Simulation summary

hexagonal Hg₃K₅ (P6₃/mcm) | r²SCAN+rVV10 | unit cell volume: 650.6 Å³ | number of formula units Z: 2
LiNbO3-type ZnGeO3 (R3c) | DFT-HSE06 | unit cell volume (hexagonal axes, Z = 6): 284.1 Å³
cubic ZnAg₂Sc (Fm3̄m) | DFT-HSE06 | unit cell volume: 285.2 Å³ | number of formula units Z: 4 | volume per atom: 17.83 Å³
tetragonal NiPrSi (P4/nmm) | DFT-PBEsol | unit cell volume: 106.9 Å³ | number of formula units Z: 2 | volume per atom: 17.82 Å³
tetragonal Ti₃Ge₂ (P4/mbm) | DFT-r2SCAN | unit cell volume: 160.0 Å³ | number of atoms in the cell: 10
tetragonal Ag₂CaO₂ (P4₁2₁2) | DFT-HSE06 | unit cell volume (Z = 4): 349.4 Å³
tetragonal MoTi₂Cd (P4/mmm) | LAK | unit cell volume: 73.18 Å³ | number of atoms in the cell: 4
orthorhombic BeCu₄P₂ (Ibam) | DFT-r2SCAN | unit cell volume (Z = 4): 336.8 Å³
trigonal GeSn₂Te₃ (P3̄m1) | PET-OMat-S (machine-learned potential) | unit cell volume: 184.9 Å³ | number of formula units Z: 1
orthorhombic BeHgTe₂ (Pmc2₁) | r²SCAN+rVV10 | unit cell volume (Z = 2): 223.1 Å³
orthorhombic Sc₃BC₃ (Cmcm) | DFT-r2SCAN | unit cell volume: 344.7 Å³ | number of atoms in the cell: 28
monoclinic Mo₂WTaSe₈ (Cm) | GFN1-xTB (tight binding) | unit cell volume (24 atoms): 457.7 Å³
CdPbSSe (P3m1) | DFT (LDA) | unit cell volume (12 atoms): 354.7 Å³
Zr3PbB5 (P-6m2) | DFT-r2SCAN | unit cell volume: 232.0 Å³ | number of atoms in the cell: 18
RhZnSb (R-3m) | r²SCAN+rVV10 | unit cell volume (hexagonal axes, 18 atoms): 325.1 Å³
beta-pyrochlore Os₂KO₆ | revPBE | unit cell volume (Z = 8): 1074 Å³ | volume per atom: 14.91 Å³